Within r2SCAN+rVV10, tin-119 Mössbauer spectra of Sn2SiS4 (space group P21/c, no. 14) is found to have an average Mössbauer isomer shift (IS) referenced to CaSnO3 or SnO2 of 3.63 mm/s.
Within r2SCAN meta-GGA, tin-119 Mössbauer spectra of La2AuSn3 intermetallic (space group Fmmm, no. 69) is found to have an average Mössbauer isomer shift (IS) referenced to CaSnO3 or SnO2 of 1.81 mm/s.
The 119Sn Mössbauer spectrum of AuSn4Te2Se (space group P2/m) was studied in r2SCAN+rVV10, where its average Mössbauer isomer shift (IS) referenced to CaSnO3 or SnO2 equals 3.04 mm/s.
Tin-119 Mössbauer spectra of CaCuSn2 intermetallic (space group Cmcm, no. 63) was studied in r2SCAN meta-GGA, where its average Mössbauer isomer shift (IS) referenced to CaSnO3 or SnO2 equals 1.93 mm/s.